{"compound": "InWO2", "space_group": "C2/m", "method": "DFT (r2SCAN)", "θCW [K]": -995}
{"compound": "tetragonal CoRu3Ga4", "space_group": "No. 123", "method": "DFT (r2SCAN)", "remark": "With all its spins parallel, the crystal lies 14 meV per spin above this order in r2SCAN, which is far less than in the model. So its spins don't follow the model, and none of these values can be relied on", "θCW [K]": -149}